r2SCAN meta-GGA run on LaRhGe3 [I4mm] finished: resistivity at 300 K = 25.0 μΩ cm
PBEsol with spin–orbit coupling run on Y2CuAuAl6 [P4mm] finished: resistivity at 300 K = 18.0 μΩ cm
DFT (PBEsol) run on Cs3Cd7 [Cmmm] finished: resistivity at 300 K = 164.5 μΩ cm
r2SCAN meta-GGA run on YRh [P63/mmc] finished: resistivity at 300 K = 21.0 μΩ cm
PBEsol with spin–orbit coupling run on ThAu2 [P6/mmm] finished: resistivity at 300 K = 22.0 μΩ cm
r2SCAN meta-GGA run on BaCaCuAg [Amm2] finished: resistivity at 300 K = 28.0 μΩ cm
r2SCAN meta-GGA run on Pd2Au [Immm] finished: resistivity at 300 K = 8.1 μΩ cm
r2SCAN meta-GGA run on Pt3Pd5 [R-3m], in the Pt3Ag5 lattice finished: resistivity at 300 K = 20.1 μΩ cm